crystal  symmetry  case  method  result  observed
orthorhombic ScFe2BC  Cmcm  -  r2SCAN meta-GGA  energy above hull 75 meV/atom; cohesive energy 5.78 eV/atom; states at Fermi level 0.34 per eV per atom; unenhanced Sommerfeld coefficient 4.00 mJ/(mol K²); density 5.55 g/cm³  -
MgSe  R3m  -  DFT (PBEsol)  lowest optical phonon at the zone centre (negative if imaginary) 47.46 cm⁻¹; mean linear thermal expansion coefficient at 300 K 5.114 10⁻⁶/K; mean Grüneisen parameter at 300 K 0.504; heat capacity at constant pressure at 300 K 46.10 J/(mol K); entropy at 298.15 K 65.76 J/(mol K)  MgSe (phase not stated): standard entropy 62.8 J/(mol K) (298 K); MgSe (rock salt, Fm-3m): heat capacity 47.98 J/(mol K) (298 K)
Ag2CuSbSe4  I-42m  -  r2SCAN+rVV10  energy above hull 58 meV/atom; cohesive energy 3.14 eV/atom; states at Fermi level 0.12 per eV per atom; unenhanced Sommerfeld coefficient 2.32 mJ/(mol K²); density 5.88 g/cm³; formation energy with spin-orbit coupling -0.130 eV/atom  -
tetragonal LaIn2Sn  P4/mmm  -  r2SCAN meta-GGA  energy above hull 0.0 meV/atom; cohesive energy 3.60 eV/atom; states at Fermi level 0.49 per eV per atom; unenhanced Sommerfeld coefficient 4.64 mJ/(mol K²); density 7.41 g/cm³; formation energy with spin-orbit coupling -0.605 eV/atom  -
orthorhombic Zr4PdCu3  Pmm2  -  r2SCAN meta-GGA  energy above hull 41 meV/atom; cohesive energy 5.08 eV/atom; states at Fermi level 0.73 per eV per atom; unenhanced Sommerfeld coefficient 13.84 mJ/(mol K²); density 7.67 g/cm³  -
tetragonal Ba3Ag2Sc2O5Te2  I4/mmm  temperature: 300  self-consistent phonons (a learned potential corrected by r2SCAN, on DFT's structure as the potential relaxed it when warm)  vibrational free energy at 300 K by SCPH in a potential corrected to r2SCAN -16.5 meV per atom; vibrational entropy at 300 K by SCPH in a potential corrected to r2SCAN 461 J/(mol K); temperature from which it is stable by SCPH in a potential corrected to r2SCAN 0.0 K; anharmonicity σ, without zero-point motion, at 300 K by SCPH in a potential corrected to r2SCAN 0.26  -
MgNbRu2  Fm-3m  -  r2SCAN meta-GGA  energy above hull 9 meV/atom; cohesive energy 5.49 eV/atom; states at Fermi level 0.68 per eV per atom; unenhanced Sommerfeld coefficient 6.44 mJ/(mol K²); density 8.78 g/cm³  -
hexagonal BaGa12O19  P6_3mc  -  r2SCAN meta-GGA  vibrational entropy (50 K) 26 J/(mol K); vibrational entropy (100 K) 118 J/(mol K); vibrational entropy (200 K) 352 J/(mol K); vibrational entropy (298 K) 563 J/(mol K); vibrational entropy (600 K) 1037 J/(mol K); vibrational entropy (1000 K) 1424 J/(mol K)  -